Calculated properties

| formula | symmetry | method | isochoric heat capacity C_V at T = 50 K [J/(mol K)] | isochoric heat capacity C_V at T = 100 K [J/(mol K)] | isochoric heat capacity C_V at T = 200 K [J/(mol K)] | isochoric heat capacity C_V at T = 298 K [J/(mol K)] | isochoric heat capacity C_V at T = 600 K [J/(mol K)] | isochoric heat capacity C_V at T = 1000 K [J/(mol K)] |
|---|---|---|---|---|---|---|---|---|
| LiTl2CuSe4 | I-4 | r²SCAN+rVV10 | 83.2 | 138.4 | 177.6 | 188.8 | 196.8 | 198.4 |